DFT results

When the Co-Ni compound Co3Ni8 (space group #12) is calculated with r2SCAN meta-GGA, the total magnetic moment per formula unit is 11.11 μB.
When orthorhombic SrCuO2 is calculated with r2SCAN meta-GGA, the total magnetic moment per formula unit is 0.00 μB.
We ran GGA-PBE on Fe2Co3Au3 (space group Pmmm) (remark: another spin order may be lower) and found that its total magnetic moment per formula unit is 11.06 μB.
When VSbS3 (space group #156) is calculated with DFT-LDA (remark: another spin order may be lower), the total magnetic moment per formula unit is 1.99 μB.
When the Fe-Ni compound Fe7Ni3 (space group #12) is calculated with r2SCAN meta-GGA, the total magnetic moment per formula unit is 21.03 μB.
We ran r2SCAN meta-GGA on the lanthanum lead germanide La8Pb5Ge (space group #82) and found that its total magnetic moment per formula unit is 0.00 μB.
When V2WCl7 (space group C2/m) is calculated with r2SCAN+U+rVV10, the total magnetic moment per formula unit is 0.00 μB.
When the cesium copper fluoride CsCuF3 (space group #127) is calculated with GGA-PBEsol, the total magnetic moment per formula unit is 0.20 μB.